Tm₂Mo₃Si₄ in P2₁/c, No. 14 by r²SCAN -> elastic constant C46 3.1 GPa